With HSE06 hybrid DFT, we obtain for the (210) facet of cubic ordered Ba0.25Sr0.75O [Pm-3m, #221] (top layer BaO (out of BaSrO2), then Sr2O2, from the bulk band edges) a surface electron affinity of -0.47 eV. With r2SCAN meta-GGA, we obtain for orthorhombic AlCl8Li5 [Cmmm, #65] a field gradient Vzz (Al) of 0.36 ×10²¹ V/m², a field gradient's asymmetry (Al) of 0.16, a quadrupole coupling size (Al) of 1.29 MHz and a highest NQR line (Al) of 0.384 MHz. With r2SCAN+rVV10 with HSE06 band edges, we obtain for the Ta(110)/cubic GaN(110) interface (remark: this method failed a lab check: a barrier's change between two metals on one substrate) an electron barrier of 0.37 eV and a hole barrier of 2.64 eV. Calculations on C-type CrP3O9 [Cc] with r2SCAN+U yield an electron mass (along b) of 24 m_e and an electron mass (at 20° from [101]) of 36 m_e. With EAM (force field), we obtain for cubic AgCu4Ti [F-43m, #216] (remark: without LO-TO splitting) a top optical phonon of 357 cm-1. Calculations on trigonal S4Se2TiV2 [P3m1, #156] (on the lattice of V2CrS4Se2) with PBEsol+DMFT yield a largest lasting moment of a d shell in the paramagnet of 0.485 μB, a largest instantaneous moment of a d shell of 1.816 μB and a mass enhancement of the quasiparticles of 1.390. With r2SCAN meta-GGA, we obtain for hexagonal Al3CsO21Se8 [P-62c, #190] a mean electron mass of 5.50 m_e. With r2SCAN meta-GGA, we obtain for the TiRe–O-terminated diamond(001) interface an interface energy of -4.53 J/m². Calculations on trigonal As2Ge2Se5 [P-3m1, #164] with r2SCAN meta-GGA yield a volume of 23.2 Å³/atom. Calculations on tetragonal CdMgSn [P4/nmm, #129] with rVV10 yield a calculated band gap of 0.00 eV. With r2SCAN meta-GGA, we obtain for monoclinic AgCaSn3 [Cm, #8] a states at the Fermi level per eV per atom of its element (Ca 3d) of 0.19, a states at the Fermi level per eV per atom of its element (Ag 4d) of 0.041, a states at the Fermi level per eV per atom of its element (Sn 5s) of 0.042 and a states at the Fermi level per eV per atom of its element (Sn 5p) of 0.29. With r2SCAN+rVV10, we obtain for trigonal Br6Li2Os [P-31m, #162] a nearest neighbours (Os–Br) of 2.50 Å and a nearest neighbours (Li–Br) of 2.67 Å. Calculations on amorphous Ge28S43Te22Se7 with r2SCAN+rVV10 (remark: a learned potential made the glass; its conductivities tend to be high) yield a Cahill-Pohl minimum thermal conductivity at 300 K of 0.29 W/(m K), a Cahill-Pohl minimum thermal conductivity at high temperature of 0.29 W/(m K), a longitudinal speed of sound of 2.40 km/s and a transverse speed of sound of 1.33 km/s. Calculations on cubic Hf3Ni3Sb4 [I-43d, #220] with r2SCAN, of the electrons alone, at long wavelengths yield a birefringence of 0.000 and a refractive index of 5.301. With r2SCAN+rVV10, we obtain for Fe2Ga2S5 [P63/mmc] a mean Bader charge (Fe) of 1.09 e and a mean Bader charge (S) of -0.95 e. Calculations on the point defect Bi_Mo in trigonal MoP [P3m1, #156] (1 in 18) with WC yield a density of states within about 0.4 eV of the Fermi level of 0.421 states/eV per atom. With r2SCAN meta-GGA, we obtain for a random alloy of W0.25Mo0.75B [I41/amd] an energy of formation of -0.49 eV/atom. With GGA-PBEsol, we obtain for monoclinic Ga2HgS2Se2 [C2, #5] (remark: doubtful) a mean electronic relative permittivity of 7.936 and a long-wavelength refractive index (mean over directions) of 2.817. Calculations on triclinic C28H38Br2Cu2N2P2PtS2 [P-1, #2] with r2SCAN+rVV10 yield a calculated least direct gap of 2.66 eV and a calculated band gap with spin-orbit coupling of 2.49 eV. With r2SCAN meta-GGA, we obtain for hexagonal In2LaPd4Y [P-6m2, #187] a shear modulus of 33.0 GPa, a Young's modulus of 89.0 GPa, a Poisson ratio of 0.35, a density of 8.68 g/cm³, a hydrostatic bulk modulus of 97.4 GPa and a universal anisotropy index of 0.08. With r2SCAN meta-GGA, we obtain for monoclinic AmH6N3Rb [C2/c, #15] a volume of 13.0 Å³/atom. Calculations on orthorhombic ordered Hf0.5Ti0.5NBr [Pmm2, #25] with r2SCAN+rVV10 yield an energy above hull of 37 meV/atom, a cohesive energy of 5.78 eV/atom, a density of 5.84 g/cm³ and a formation energy with spin-orbit coupling of -1.754 eV/atom. With r2SCAN meta-GGA, we obtain for orthorhombic CoS2V [Pnma, #62] a net moment of 0.01 μB/atom. Calculations on cubic CaF12Rb4Zn3 [Im-3m, #229] with r2SCAN meta-GGA yield an energy above hull of 4 meV/atom, a cohesive energy of 4.05 eV/atom and a density of 4.55 g/cm³. Calculations on the neutral point defect V_O in rhombohedral AlBiO3 [R3c, #161] (O-rich) with r2SCAN meta-GGA yield a unrelaxed formation energy of 5.81 eV and a change of net moment of 0.0 μB. With r2SCAN+rVV10, we obtain for the Cu(001)/TaN-terminated Ta2N(11−21) (ε-Fe2N type) interface a work of separation of 3.34 J/m², a work of adhesion (at most twice the metal's surface energy) of 3.34 J/m², a contact angle of 49 degrees and a spacing of 2.09 Å. With r2SCAN meta-GGA, we obtain for Mg2ZnAl2 [C2/c] a states at the Fermi level of 0.31 per eV per atom. With r2SCAN meta-GGA, we obtain for orthorhombic AsIrSe [Pca21, #29] (at 300 K) a lattice thermal conductivity within one 100 nm grain (a) of 11 W/(m K), a lattice thermal conductivity within one 100 nm grain (b) of 9.9 W/(m K) and a lattice thermal conductivity within one 100 nm grain (c) of 11 W/(m K). Calculations on L12 TiAl3 [Pm-3m] (+3% shear strain between [110] and [001]) with HSE06 hybrid DFT yield a calculated band gap of 0.00 eV. In experiments on unstrained TiAl3 (phase not stated), the band gap is 0 eV (metallic, no gap). Calculations on monoclinic ordered Hf2AlSi0.5Ge1.5 [Cm, #8] with PET-OMAD-S (machine-learned potential) yield a transverse speed of sound in a polycrystal of 2.567 km/s and an elastic Debye temperature of 329.9 K. With vdW-DF-cx, we obtain for trigonal C2Hf2TiW3 [P3m1, #156] a density of states within about 0.2 eV of the Fermi level of 0.948 states/eV per atom. With r2SCAN+rVV10 with HSE06 band edges, we obtain for the point defect O_P in orthorhombic K3Na2P3Sn [Cmce, #64] (site 16g at 0.16 0.22 0.6, in the growth that favours it most) (remark: further charges may be stable) a formation energy with Fermi level in mid gap of 1.52 eV.